Computed values

We ran r2SCAN and r2SCAN+rVV10 on C6H8BKN4 (space group #36) (remark: signs depend on the cell's orientation) and found that its electrons' part of the Pockels coefficient (r33) is -0.36 pm/V, its electrons' part of the Pockels coefficient (r23) is 0.07 pm/V, its electrons' part of the Pockels coefficient (r42) is 0.08 pm/V, its electrons' part of the Pockels coefficient (r13) is 0.00 pm/V and its electrons' part of the Pockels coefficient (r51) is 0.00 pm/V.